Computed values

crystal & symmetry & functional & remark & result \\
\hline
HfSnS$_{2}$Se$_{2}$ & P$\bar{3}$m1, trigonal & DFT (LDA) & - & unit cell volume 133.9 Å³; number of formula units Z 1 \\
Au3InSb2 & Cmcm & DFT-r2SCAN & - & unit cell volume 559.2 Å³; number of atoms in the cell 24 \\
Cu$_{3}$Sb (tricopper antimonide) & Pm$\bar{3}$m, cubic & DFT-PBEsol & - & unit cell volume (Z = 1) 56.80 Å³ \\
CuTaO$_{3}$ & R$\bar{3}$, rhombohedral & DFT-r2SCAN & - & unit cell volume (hexagonal axes, 30 atoms) 346.8 Å³ \\
LiTaO$_{3}$ (lithium tantalate) & Cmmm, orthorhombic & DFT-r2SCAN & - & unit cell volume (20 atoms) 256.1 Å³; volume per atom 12.80 Å³ \\
Tm2Mn4NiB4 & C2/m & DFT-PBE & - & unit cell volume 271.0 Å³; number of formula units Z 2; volume per atom 12.32 Å³ \\
MgPd5Ag2 & I4/mmm & DFT-PBEsol & - & unit cell volume 243.2 Å³; number of formula units Z 2; volume per atom 15.20 Å³ \\
CsCl-type thallium(I) bromide & Pm$\bar{3}$m, cubic & DFT (LDA) & - & unit cell volume (2 atoms) 56.76 Å³ \\
rutile vanadium dioxide & P4$_{2}$/mnm, tetragonal & CHGNet 0.3.0 (machine-learned potential) & doubtful: it relaxed to a cell whose proportions differ from the given one's by over 8% & unit cell volume 61.84 Å³; number of atoms in the cell 6 \\
MgS (magnesium sulfide) & P4$_{2}$/mnm, tetragonal & DFT (LDA) & - & unit cell volume 185.8 Å³; number of atoms in the cell 8; volume per atom 23.23 Å³ \\
BaSr2Sn3O9 & P4/mmm & DFT-r2SCAN & - & unit cell volume (15 atoms) 205.1 Å³; volume per atom 13.68 Å³ \\
CaPtH2 & P4/mmm & DFT-PBEsol & - & unit cell volume 46.92 Å³; number of formula units Z 1; volume per atom 11.73 Å³ \\
BaPbSn$_{2}$O$_{6}$ & Amm2, orthorhombic & DFT-r2SCAN & - & unit cell volume (20 atoms) 279.3 Å³ \\
PdPt$_{4}$ & Immm, orthorhombic & DFT-r2SCAN & - & unit cell volume (Z = 2) 152.2 Å³; volume per atom 15.22 Å³ \\
Hg$_{2}$TaNbS$_{4}$ & Pm, monoclinic & r²SCAN+rVV10 & - & unit cell volume 172.2 Å³; number of formula units Z 1 \\
NbAs2 & C2/m & PET-OMat-S (machine-learned potential) & - & unit cell volume (12 atoms) 223.0 Å³; volume per atom 18.58 Å³ \\
Re4RuAl2 & I4/mmm & DFT-r2SCAN & - & unit cell volume 198.5 Å³; number of formula units Z 2 \\
BAlSb2 & R3m & PET-OMat-S (machine-learned potential) & - & unit cell volume (hexagonal axes) 289.9 Å³; number of atoms in the cell 12 \\
Ti$_{4}$CuAg$_{5}$ & Amm2, orthorhombic & PET-OMat-S (machine-learned potential) & - & unit cell volume (20 atoms) 338.8 Å³ \\
Na$_{2}$Ge$_{2}$S$_{5}$ & Cmcm, orthorhombic & DFT-r2SCAN & - & unit cell volume (Z = 8) 1765 Å³; volume per atom 24.52 Å³ \\
SrThOs$_{2}$Ir$_{2}$Si$_{4}$ & P$\bar{4}$m2, tetragonal & DFT-r2SCAN & - & unit cell volume 177.1 Å³; number of atoms in the cell 10; volume per atom 17.71 Å³ \\
Zn$_{32}$Ta$_{15}$VO$_{72}$ & P3, trigonal & DFT-r2SCAN & - & unit cell volume (Z = 1) 1306 Å³ \\
InAuSb2 & P3m1 & DFT-PBEsol & - & unit cell volume (Z = 1) 123.3 Å³ \\
Li2ZnGeS4 & I-42m & DFT-r2SCAN & - & unit cell volume (Z = 2) 315.1 Å³ \\
matlockite-type lead fluorobromide & - & DFT-PBE & - & unit cell volume (Z = 2) 147.4 Å³ \\
Ag3InSnBi & R3 & PET-OMat-S (machine-learned potential) & - & unit cell volume (hexagonal axes, Z = 3) 425.3 Å³ \\
Tl$_{2}$SrHfS$_{4}$ & C2/c, monoclinic & r²SCAN+rVV10 & - & unit cell volume (Z = 4) 819.8 Å³ \\
LiAuO$_{2}$ & Cmcm, orthorhombic & DFT-PBEsol & - & unit cell volume (Z = 4) 198.4 Å³; volume per atom 12.40 Å³ \\
PbCdZn$_{6}$Se$_{8}$ & P$\bar{4}$2m, tetragonal & DFT-r2SCAN & - & unit cell volume (Z = 1) 405.1 Å³ \\
LiGaSi$_{2}$O$_{6}$ clinopyroxene & C2/c, monoclinic & DFT-HSE06 & - & unit cell volume (Z = 4) 408.8 Å³ \\
Hf2GeS4Se2 & Cm & r²SCAN+D3(BJ) & - & unit cell volume 419.6 Å³; number of formula units Z 2 \\
Ge$_{2}$ZrTiO$_{8}$ & Cmm2, orthorhombic & DFT-HSE06 & - & unit cell volume (24 atoms) 249.6 Å³; volume per atom 10.40 Å³ \\